DFT results

Task: estimate the OFR2 result for Zr2Ta2AlC3 (#156).
Answer: density of states within about 0.4 eV of the Fermi energy 0.336 states/eV per atom

Task: estimate the LDA result for an Ir substitutional on Al in B20 PtAl (#198) (1/32 substitution).
Answer: density of states within about 0.4 eV of the Fermi energy 0.274 states/eV per atom